With r²SCAN, we obtain for Y8Si3SeS4 (R-3m, #166) a lightness in the CIE L*a*b* color space of 64, a CIELAB a* of 1, a CIELAB yellow-blue coordinate b* of 3 and a chroma (C*ab) of 3. Calculations on BaPd2Ge (R-3m, #166) with r²SCAN yield a lightness in the CIE L*a*b* color space of 76, a CIELAB a* of -6, a CIELAB yellow-blue coordinate b* of 6 and a chroma (C*ab) of 8. Calculations on YPdGa6 (P4/mmm, #123) with r²SCAN yield a lightness in the CIE L*a*b* color space of 82, a CIELAB a* of 0.00, a CIELAB yellow-blue coordinate b* of -1 and a chroma (C*ab) of 1. With r²SCAN, we obtain for Pt3Cu4 (Imm2) a lightness in the CIE L*a*b* color space of 84, a CIELAB a* of 1, a CIELAB yellow-blue coordinate b* of 5 and a chroma (C*ab) of 5. With r²SCAN, we obtain for BaAuGe (P-6m2, #187) a lightness in the CIE L*a*b* color space of 81, a CIELAB a* of -11, a CIELAB yellow-blue coordinate b* of 17 and a chroma (C*ab) of 20. With r²SCAN, we obtain for Ni7Ge4 (Imm2, #44) a lightness in the CIE L*a*b* color space of 75, a CIELAB a* of 1, a CIELAB yellow-blue coordinate b* of 10 and a chroma (C*ab) of 10. Calculations on Y3Pd2Al9 (Immm, #71) with r²SCAN yield a lightness in the CIE L*a*b* color space of 81, a CIELAB a* of -1, a CIELAB yellow-blue coordinate b* of 2 and a chroma (C*ab) of 2. Calculations on Hf3Rh5 (Cmmm, #65) with r²SCAN yield a lightness in the CIE L*a*b* color space of 76, a CIELAB a* of 1, a CIELAB yellow-blue coordinate b* of 3 and a chroma (C*ab) of 3. Calculations on Y4Ni2Ga5 (P2/m, #10) with r²SCAN yield a lightness in the CIE L*a*b* color space of 79, a CIELAB a* of 2, a CIELAB yellow-blue coordinate b* of 6 and a chroma (C*ab) of 6. With r²SCAN, we obtain for Mn3Zn (P4/mmm) a lightness in the CIE L*a*b* color space of 72, a CIELAB a* of 2, a CIELAB yellow-blue coordinate b* of 1 and a chroma (C*ab) of 2. With r²SCAN, we obtain for Y4PdAg3 (P4/mmm) a lightness in the CIE L*a*b* color space of 70, a CIELAB a* of 6, a CIELAB yellow-blue coordinate b* of 10 and a chroma (C*ab) of 12. With r²SCAN+rVV10, we obtain for SnTe2 (tin ditelluride) (P6_3mc, #186) a lightness in the CIE L*a*b* color space of 71, a CIELAB a* of -1, a CIELAB yellow-blue coordinate b* of 5 and a chroma (C*ab) of 5.